Computed values

Compound; Symmetry; Theory; Result
CaNi2Ga; R-3m; r2SCAN; "11 component of the elastic stiffness tensor in Voigt notation 169 GPa; 12 component of the elastic stiffness tensor in Voigt notation 59.2 GPa; 13 component of the elastic stiffness tensor in Voigt notation 67.2 GPa; 33 component of the elastic stiffness tensor in Voigt notation 200 GPa; 44 component of the elastic stiffness tensor in Voigt notation 45.1 GPa; 14 component of the elastic stiffness tensor in Voigt notation 5.7 GPa"
Rb2NaTlCl6; P2_1/c; r2SCAN+rVV10; CBM effective mass 0.76 m_0